Calculated properties

MgCdZn2Te4 in I-42m, tetragonal by r²SCAN → ordinary index of refraction n_o (E ⊥ c) 2.630, n (E ∥ c) 2.624
NaGaSiO4 in P6_3, hexagonal by r²SCAN → ordinary index of refraction n_o (E ⊥ c) 1.609, n (E ∥ c) 1.591